[DFT-r2SCAN] gadolinium ruthenium boride GdRu3B2 [P6/mmm]: electric field gradient Vzz at Gd = 26.9 ×10²¹ V/m², ηQ(Gd) = 0.00, modulus of the gadolinium nuclear quadrupole coupling e²Qq/h = 827 MHz, highest zero-field quadrupole resonance frequency of the Gd nuclei = 413 MHz, electric field gradient Vzz at Ru = 6.38 ×10²¹ V/m², ηQ(Ru) = 0.97
[DFT-r2SCAN] CsBa2ReO6 [R-3]: electric field gradient Vzz at O = -1.29 ×10²¹ V/m², ηQ(O) = 0.91, modulus of the oxygen nuclear quadrupole coupling e²Qq/h = 0.796 MHz, highest zero-field quadrupole resonance frequency of the O nuclei = 0.214 MHz
[r2SCAN+rVV10] Sr6Bi2PN [P21/c]: electric field gradient Vzz at Bi = 11.9 ×10²¹ V/m², ηQ(Bi) = 0.77, modulus of the bismuth nuclear quadrupole coupling e²Qq/h = 121 MHz, highest zero-field quadrupole resonance frequency of the Bi nuclei = 19.2 MHz, electric field gradient Vzz at P = 0.46 ×10²¹ V/m², ηQ(P) = 0.92
[DFT-r2SCAN] CdNaS3Sb [C2/c]: electric field gradient Vzz at Na = 0.57 ×10²¹ V/m², ηQ(Na) = 0.34, modulus of the sodium nuclear quadrupole coupling e²Qq/h = 1.43 MHz, highest zero-field quadrupole resonance frequency of the Na nuclei = 0.727 MHz, electric field gradient Vzz at Sb = -25.1 ×10²¹ V/m², ηQ(Sb) = 0.32
[r2SCAN+U+rVV10] cesium cobalt gold iodide Cs2CoAuI6 [Fmmm]: electric field gradient Vzz at Cs = 0.22 ×10²¹ V/m², modulus of the cesium nuclear quadrupole coupling e²Qq/h = 0.018 MHz, highest zero-field quadrupole resonance frequency of the Cs nuclei = 0.004 MHz, electric field gradient Vzz at Co = -6.09 ×10²¹ V/m², ηQ(Co) = 0.55
[DFT-r2SCAN] TiRh4Zn2Sn intermetallic [P4/mmm]: electric field gradient Vzz at Ti = 0.27 ×10²¹ V/m², ηQ(Ti) = 0.00, modulus of the titanium nuclear quadrupole coupling e²Qq/h = 1.63 MHz, highest zero-field quadrupole resonance frequency of the Ti nuclei = 0.348 MHz, electric field gradient Vzz at Rh = -2.68 ×10²¹ V/m², ηQ(Rh) = 0.80
[DFT-r2SCAN] barium palladium nitride BaPdN [P42/mmc]: electric field gradient Vzz at Ba = -12.7 ×10²¹ V/m², ηQ(Ba) = 0.00, modulus of the barium nuclear quadrupole coupling e²Qq/h = 72.4 MHz, highest zero-field quadrupole resonance frequency of the Ba nuclei = 36.2 MHz, electric field gradient Vzz at N = -0.67 ×10²¹ V/m², ηQ(N) = 0.46
[DFT-r2SCAN] Y6Mg5In intermetallic [Cmmm]: electric field gradient Vzz at In = -1.12 ×10²¹ V/m², ηQ(In) = 0.33, modulus of the indium nuclear quadrupole coupling e²Qq/h = 20.8 MHz, highest zero-field quadrupole resonance frequency of the In nuclei = 3.44 MHz
[DFT-r2SCAN] Fe2AuAl3 intermetallic [P4/mmm]: electric field gradient Vzz at Fe = 2.38 ×10²¹ V/m², ηQ(Fe) = 0.00
[r2SCAN+rVV10] AsNa2RbS4 [I-42m]: electric field gradient Vzz at Rb = -2.11 ×10²¹ V/m², ηQ(Rb) = 0.00, modulus of the rubidium nuclear quadrupole coupling e²Qq/h = 6.83 MHz, highest zero-field quadrupole resonance frequency of the Rb nuclei = 3.41 MHz, electric field gradient Vzz at Na = 1.40 ×10²¹ V/m², ηQ(Na) = 0.00
[r2SCAN+rVV10] Ca3I3P [I4132]: electric field gradient Vzz at Ca = -1.25 ×10²¹ V/m², ηQ(Ca) = 0.90, modulus of the calcium nuclear quadrupole coupling e²Qq/h = 1.23 MHz, highest zero-field quadrupole resonance frequency of the Ca nuclei = 0.241 MHz, electric field gradient Vzz at P = -0.056 ×10²¹ V/m², ηQ(P) = 0.00
[DFT-r2SCAN] YMn2GaC [Cmcm]: electric field gradient Vzz at Y = -2.12 ×10²¹ V/m², ηQ(Y) = 0.19, electric field gradient Vzz at Mn = 4.04 ×10²¹ V/m², ηQ(Mn) = 0.95, modulus of the manganese nuclear quadrupole coupling e²Qq/h = 32.2 MHz, highest zero-field quadrupole resonance frequency of the Mn nuclei = 8.59 MHz
[r2SCAN+rVV10] Bi2MgF12 [P-1]: electric field gradient Vzz at Bi = 13.1 ×10²¹ V/m², ηQ(Bi) = 0.36, modulus of the bismuth nuclear quadrupole coupling e²Qq/h = 134 MHz, highest zero-field quadrupole resonance frequency of the Bi nuclei = 22.1 MHz, electric field gradient Vzz at Mg = -0.34 ×10²¹ V/m², ηQ(Mg) = 0.54
[DFT-r2SCAN] Ti2PdSn [P4/mmm]: electric field gradient Vzz at Ti = -2.38 ×10²¹ V/m², ηQ(Ti) = 0.04, modulus of the titanium nuclear quadrupole coupling e²Qq/h = 14.2 MHz, highest zero-field quadrupole resonance frequency of the Ti nuclei = 3.05 MHz, electric field gradient Vzz at Pd = -8.08 ×10²¹ V/m², ηQ(Pd) = 0.00
[r2SCAN+U+rVV10] cesium lead titanium chloride CsPb2TiCl8 [P-1]: electric field gradient Vzz at Cs = 3.71 ×10²¹ V/m², ηQ(Cs) = 0.88, modulus of the cesium nuclear quadrupole coupling e²Qq/h = 0.308 MHz, highest zero-field quadrupole resonance frequency of the Cs nuclei = 0.060 MHz, electric field gradient Vzz at Pb = -13.9 ×10²¹ V/m², ηQ(Pb) = 0.47
[r2SCAN+rVV10] BaIrBi2 [Cmcm]: electric field gradient Vzz at Ba = -2.38 ×10²¹ V/m², ηQ(Ba) = 1, modulus of the barium nuclear quadrupole coupling e²Qq/h = 13.6 MHz, highest zero-field quadrupole resonance frequency of the Ba nuclei = 7.82 MHz
[r2SCAN+rVV10] HgIInSe [P3m1]: electric field gradient Vzz at In = -11.0 ×10²¹ V/m², ηQ(In) = 0.00, modulus of the indium nuclear quadrupole coupling e²Qq/h = 205 MHz, highest zero-field quadrupole resonance frequency of the In nuclei = 34.2 MHz, electric field gradient Vzz at Se = -11.6 ×10²¹ V/m², ηQ(Se) = 0.00
[DFT-r2SCAN] scandium zirconium ruthenium boride Sc2ZrRu5B2 [P4/mbm]: electric field gradient Vzz at Sc = 1.77 ×10²¹ V/m², ηQ(Sc) = 0.44, modulus of the scandium nuclear quadrupole coupling e²Qq/h = 9.43 MHz, highest zero-field quadrupole resonance frequency of the Sc nuclei = 1.98 MHz, electric field gradient Vzz at Zr = -4.22 ×10²¹ V/m², ηQ(Zr) = 0.00
[DFT-r2SCAN] potassium lanthanum iridium oxide K2La2IrO7 [R-3c]: electric field gradient Vzz at K = -3.76 ×10²¹ V/m², ηQ(K) = 0.00, modulus of the potassium nuclear quadrupole coupling e²Qq/h = 5.48 MHz, highest zero-field quadrupole resonance frequency of the K nuclei = 2.74 MHz, electric field gradient Vzz at La = -14.2 ×10²¹ V/m², ηQ(La) = 0.03
[DFT-r2SCAN] sodium magnesium ruthenium oxide Na3Mg2RuO6 [C2/m]: electric field gradient Vzz at Mg = 0.63 ×10²¹ V/m², ηQ(Mg) = 0.01, modulus of the magnesium nuclear quadrupole coupling e²Qq/h = 3.04 MHz, highest zero-field quadrupole resonance frequency of the Mg nuclei = 0.913 MHz, electric field gradient Vzz at Ru = 1.76 ×10²¹ V/m², ηQ(Ru) = 0.49
[DFT-r2SCAN] scandium aluminum chromium sulfide Sc2AlCrS6 [R3]: electric field gradient Vzz at Al = 0.097 ×10²¹ V/m², ηQ(Al) = 0.00, modulus of the aluminum nuclear quadrupole coupling e²Qq/h = 0.343 MHz, highest zero-field quadrupole resonance frequency of the Al nuclei = 0.103 MHz, electric field gradient Vzz at Cr = -0.51 ×10²¹ V/m², ηQ(Cr) = 0.00
[r2SCAN+rVV10] cesium sodium bromide CsNaBr2 [P4/nmm]: electric field gradient Vzz at Cs = 0.25 ×10²¹ V/m², ηQ(Cs) = 0.00, modulus of the cesium nuclear quadrupole coupling e²Qq/h = 0.021 MHz, highest zero-field quadrupole resonance frequency of the Cs nuclei = 0.004 MHz, electric field gradient Vzz at Na = 0.031 ×10²¹ V/m², ηQ(Na) = 0.00
[DFT-r2SCAN] O4SbY [I41/a]: electric field gradient Vzz at O = 11.5 ×10²¹ V/m², ηQ(O) = 0.04, modulus of the oxygen nuclear quadrupole coupling e²Qq/h = 7.12 MHz, highest zero-field quadrupole resonance frequency of the O nuclei = 2.14 MHz
[DFT-r2SCAN] marcasite-type cobalt diselenide: electric field gradient Vzz at Co = 2.06 ×10²¹ V/m², ηQ(Co) = 0.71, modulus of the cobalt nuclear quadrupole coupling e²Qq/h = 21.0 MHz, highest zero-field quadrupole resonance frequency of the Co nuclei = 4.25 MHz, electric field gradient Vzz at Se = 32.7 ×10²¹ V/m², ηQ(Se) = 0.29